Task: estimate the r2SCAN meta-GGA result for Rh₇Al₃ intermetallic [#12].
Answer: nearest neighbours (Rh–Al) 2.48 Å

Task: estimate the r2SCAN meta-GGA result for Ag₃Zn₂ intermetallic [#139].
Answer: nearest neighbours (Ag–Zn) 2.72 Å

Q: What does r2SCAN meta-GGA give for Cu15Zn4In [P4/mmm]?
A: The nearest neighbours (Cu–Cu) is 2.55 Å, the nearest neighbours (Cu–Zn) is 2.55 Å and the nearest neighbours (Cu–In) is 2.60 Å.

Task: estimate the r²SCAN+rVV10 result for Na2Tl3Br5 [C2/m].
Answer: nearest neighbours (Na–Br) 2.94 Å and nearest neighbours (Tl–Br) 3.22 Å

Task: estimate the r²SCAN+rVV10 result for Ba₅SnS₆ (barium tin sulfide) [#12].
Answer: nearest neighbours (Sn–S) 3.06 Å and nearest neighbours (Ba–S) 3.14 Å

Q: What does r2SCAN meta-GGA give for CaMg₅Sn₆ intermetallic [#12]?
A: The nearest neighbours (Mg–Sn) is 2.93 Å and the nearest neighbours (Ca–Sn) is 3.21 Å.

Task: estimate the r²SCAN+U result for Na₄Cu₃FeO₈ (sodium copper iron oxide) [#166].
Answer: nearest neighbours (Cu–O) 2.01 Å, nearest neighbours (Fe–O) 2.04 Å and nearest neighbours (Na–O) 2.32 Å

Task: estimate the r2SCAN meta-GGA result for Sr₂Pt₂Sn intermetallic [#15].
Answer: nearest neighbours (Pt–Pt) 2.72 Å, nearest neighbours (Pt–Sn) 2.73 Å and nearest neighbours (Sr–Pt) 3.18 Å

Q: What does r2SCAN meta-GGA give for FePd₆Au intermetallic [#123]?
A: The nearest neighbours (Fe–Pd) is 2.70 Å, the nearest neighbours (Pd–Pd) is 2.70 Å and the nearest neighbours (Pd–Au) is 2.77 Å.

Task: estimate the r2SCAN meta-GGA result for Mg₄Pd₂In intermetallic [#194].
Answer: nearest neighbours (Mg–Pd) 2.61 Å and nearest neighbours (Mg–In) 2.69 Å

Task: estimate the r²SCAN+U result for Rb₂MoF₆ (rubidium molybdenum fluoride) [#164].
Answer: nearest neighbours (Mo–F) 1.97 Å and nearest neighbours (Rb–F) 2.92 Å

Q: What does r2SCAN meta-GGA give for Y₂Pd₉Sb (yttrium palladium antimonide) [#123]?
A: The nearest neighbours (Pd–Pd) is 2.81 Å, the nearest neighbours (Pd–Sb) is 2.81 Å and the nearest neighbours (Y–Pd) is 2.87 Å.